[PBEsol] Eu3Bi2 (P-3m1) (remark: another spin order may be lower): net moment = 21.0 μB/formula unit
[r2SCAN] AcHO (R-3m): net moment = 0.00 μB/formula unit